First-principles data

MgPtSi (space group F-43m); r2SCAN meta-GGA; cell volume V (Z = 4): 208.4 Å³; volume per atom: 17.37 Å³
hexagonal SrMg4Hf (space group #187); DFT-LDA; unit-cell volume (12 atoms): 294.5 Å³
tetragonal LaH4 (space group #139); r2SCAN+rVV10; unit cell volume: 92.00 Å³; number of formula units Z: 2
monoclinic Sc2Ni2Si (space group #15); r2SCAN meta-GGA; unit cell volume: 304.2 Å³; number of formula units Z: 4
zinc-blende GaN (space group F-43m); optB88-vdW; volume of the conventional unit cell: 95.12 Å³; number of formula units Z: 4
rhombohedral BaPbBr (space group #166); SevenNet-0+D3(BJ) (machine-learned potential); volume of the conventional unit cell (hexagonal axes): 674.8 Å³; number of formula units Z: 6; volume per atom: 37.49 Å³
tetragonal BaLaCoSe4 (space group #107); mBEEF; volume of the conventional unit cell: 369.1 Å³; number of atoms in the cell: 14
cubic OsIrBe2 (space group #225); DFT (PBE); unit cell volume (16 atoms): 175.7 Å³